| Crystal | Symmetry | Method | Result |
|---|---|---|---|
| BaYAgTe3 | C2/m | r2SCAN + spin-orbit coupling | spin-splitting energy ΔE (VB) 0.00 meV; linear-in-k valence-band spin-splitting parameter 0.00 eV Å; CB spin splitting 0.00 meV; conduction-band spin-splitting coefficient α 0.00 eV Å |
| scandium telluride (Sc$_2$Te$_3$) | Fdd2 | r2SCAN + spin-orbit coupling | spin-splitting energy ΔE (VB) 120 meV; linear-in-k valence-band spin-splitting parameter 1.7 eV Å; CB spin splitting 3 meV |
| Sn$_3$B$_4$O$_9$ | P2$_1$/c | r2SCAN + spin-orbit coupling | spin-splitting energy ΔE (VB) 0.00 meV; linear-in-k valence-band spin-splitting parameter 0.00 eV Å; CB spin splitting 0.00 meV; conduction-band spin-splitting coefficient α 0.00 eV Å |
| potassium thallium tungsten sulfide (KTlWS$_4$) | P2$_1$/m | r2SCAN + spin-orbit coupling | spin-splitting energy ΔE (VB) 0.00 meV; linear-in-k valence-band spin-splitting parameter 0.00 eV Å; CB spin splitting 0.00 meV; conduction-band spin-splitting coefficient α 0.00 eV Å |